We ran PBE0 on B on Mg's site next to N on O's site in MgO (Fm-3m) (remark: B_Mg–N_O(+4) has rearranged away from the named sites; B_Mg–N_O(+4) may not be converged) and found that its (4+/0) level relative to the valence band maximum is 1.73 eV.
We ran DFT-r2SCAN on Na6AgF12 (R-3) and found that its magnetization is 0.22 T and its P(E_F) is 15 %.
We ran DFT-HSE06 on KLiZnO2 (C2/m) and found that its theoretical direct band gap is 3.96 eV.
We ran r2SCAN+U on Sr2FeHfO6 (P4/mmm) and found that its formation energy per atom is -2.94 eV atom⁻¹.
We ran r2SCAN+rVV10 on C9H15NO8 (P21) and found that its average Bader volume of C is 7.1 Å^3, its average Bader volume of H is 4.3 Å^3, its average Bader volume of O is 16.2 Å^3 and its average Bader volume of N is 10.1 Å^3.
When Mo3S4Se2 (Cm) (+1.5% isotropic strain within the (001) plane) is calculated with rev-vdW-DF2, the orientationally averaged effective hole mass (harmonic average) is 0.821 m_e, the energy difference ΔE with respect to the unstrained lattice is 2.719 meV atom⁻¹ and the average in-plane normal stress (+ tensile, − compressive) is 1.624 GPa.
We ran DFT-r2SCAN on InGaTeO6 (P-31c) and found that its heat capacity per unit mass at constant volume and 298 K is 0.399 kJ/(kg K).
When InSnBr2Cl (Imm2) is calculated with r2SCAN+rVV10, the E_hull is 47 meV atom⁻¹, the atomization energy per atom is 2.96 eV atom⁻¹, the volumetric mass density is 4.89 g cm⁻³ and the E_form (SOC) is -0.871 eV atom⁻¹.
We ran HSE06 with spin–orbit coupling on electrons in BiF5 (I4/m) and found that its thermoelectric power (TEP) at 900 K with doping of 1e+18 per cubic centimetre is -633 uV/K, its thermoelectric power (TEP) at 900 K with doping of 1e+19 per cubic centimetre is -436 uV/K, its thermoelectric power (TEP) at 900 K with doping of 1e+20 per cubic centimetre is -244 uV/K and its thermoelectric power (TEP) at 900 K with doping of 1e+21 per cubic centimetre is -93 uV/K.
We ran DFT-r2SCAN on Bi2S6O21 (P-1) and found that its Pugh's ductility index (B/G) is 1.82, its v_l is 3.73 km/s, its shear wave velocity is 2.10 km/s, its mean sound speed is 2.33 km/s, its Debye temperature θ_D is 292 K and its minimum lattice thermal conductivity is 0.78 W/mK.
We ran DFT-r2SCAN on Cu3GeO2(PO4)2 (P21/m) and found that its m_h at 2° to [001] is 6.9 m_e, its hole effective mass along [010] is 11 m_e and its hole mass 2° off the bc-plane normal is 36 m_e.
When Rb2CdP2O7 (P21/c) is calculated with r2SCAN shifted to the HSE06 gap, the n (λ = 589 nm, E at 6° to c) is 1.56, the refractive index along the b axis at 589 nm is 1.56 and the refractive index at 589 nm for light polarized almost perpendicular to the bc plane is 1.57.
When SrFe4Ge6 (I-42m) is calculated with DFT-r2SCAN, the DOS at the Fermi level is 0.48 per eV per atom.
When La4SbPTe2 (P2/m) is calculated with r2SCAN+rVV10, the volume per atom is 32.5 Å³/atom.
When LiSb3O4Br2 (Amm2) is calculated with DFT-PBEsol, the orientationally averaged effective hole mass (harmonic average) is 0.792 m_e.
We ran DFT-HSE06 on Mg3ZnPb2S4Se2 (P1) (remark: doubtful: the result may have an error that comes from the set-up or the analysis) and found that its conduction-band effective mass is 0.43 m_e.
We ran GAM on GaLuO3 (P2/m) (remark: doubtful) and found that its orientationally averaged effective hole mass (harmonic average) is 2.736 m_e.
We ran DFT-r2SCAN on InIrO4 (I41md) and found that its net spin moment is 0.00 μB per atom.
When an O-on-F antisite defect in Rb2MoO2F4 (Ama2) (at (0.25, 0.02, 0.46) on the 4b Wyckoff position) is calculated with r2SCAN with HSE06 band edges (remark: further charges may be stable), the (0/-) level relative to the valence band maximum is 2.27 eV and the (0/-) level's depth below the conduction band minimum is 2.85 eV.
We ran r2SCAN+rVV10 on C10H14 (P21/c) and found that its single-crystal elastic constant C44 is 5.4 GPa, its single-crystal elastic constant C55 is 4.4 GPa, its single-crystal elastic constant C66 is 4.5 GPa, its single-crystal elastic constant C15 is 0.8 GPa, its single-crystal elastic constant C25 is 1.0 GPa and its single-crystal elastic constant C35 is 1.3 GPa.
When Ca2PdPt3Zn4 (P-4m2) is calculated with DFT-r2SCAN, the CIE L* is 84, the a* is -2, the b* value is 8 and the C*_ab is 8.
When MnCr3Pt12 (Im-3m) is calculated with DFT-r2SCAN, the net spin moment is 0.82 μB per atom.
When Zr6Mn2FeRh3 (Cmmm) is calculated with OFR2 (remark: doubtful: it includes the strain energy of another functional's geometry), the formation energy per atom is -0.49 eV atom⁻¹.
When C4H7KO6 (Cc) is calculated with r2SCAN+rVV10 shifted to the HSE06 gap, the refractive index along the b axis at 589 nm is 1.54, the n(589 nm) at 11° from the a axis is 1.57 and the n (λ = 589 nm, E at 21° to c) is 1.57.
When NaLaSn2O6 (R3) is calculated with DFT-PBEsol (remark: without LO-TO splitting), the ω_max(Γ) is 726 1/cm.
When a W self-interstitial in tungstenite (WS2) (P63/mmc) (at the chemical potential limit most favorable to the defect) is calculated with r2SCAN+rVV10 with HSE06 band edges, the formation energy E_f of the defect with charge -2 for a Fermi level at the top of the valence band is 8.73 eV, the formation energy E_f of the defect with charge -3 for a Fermi level at the top of the valence band is 10.47 eV and the formation energy E_f of the defect with charge -4 for a Fermi level at the top of the valence band is 12.47 eV.
We ran RPA@r2SCAN on TiCoCuIn (F-43m) and found that its formation energy per atom is -0.17 eV atom⁻¹.
We ran DFT-r2SCAN on CaFeAsF (P4/nmm) and found that its net spin moment is 0.00 μB per atom.
Experimentally, HfO2 (phase not stated) has a band gap of 5.6 eV. We ran DD-r2SCANH on HfO2 (P-3m1) and found that its theoretical band gap is 7.33 eV.
When p-type transport in B2S2O9 (C2) is calculated with r2SCAN with spin–orbit coupling, the thermoelectric power (TEP) at 900 K with doping of 1e+18 per cubic centimetre is 851 uV/K, the thermoelectric power (TEP) at 900 K with doping of 1e+19 per cubic centimetre is 652 uV/K, the thermoelectric power (TEP) at 900 K with doping of 1e+20 per cubic centimetre is 454 uV/K and the thermoelectric power (TEP) at 900 K with doping of 1e+21 per cubic centimetre is 258 uV/K.
We ran DFT-r2SCAN on Mn8Si3Sb3 (Fmm2) and found that its volumetric mass density is 6.35 g cm⁻³, its energy above the lowest-energy combination of other phases is 170 meV atom⁻¹, its atomization energy per atom is 3.54 eV atom⁻¹ and its N(E_F) is 0.53 per eV per atom.
When Cu3Ag (C2/m) is calculated with DFT-r2SCAN, the imaginary dielectric function ε_2 (interband only) at 0.5 eV is 24, the imaginary dielectric function ε_2 (interband only) at 0.75 eV is 5.5, the imaginary dielectric function ε_2 (interband only) at 1 eV is 2.2, the imaginary dielectric function ε_2 (interband only) at 1.25 eV is 1.0, the imaginary dielectric function ε_2 (interband only) at 1.5 eV is 0.60 and the imaginary dielectric function ε_2 (interband only) at 2 eV is 5.6.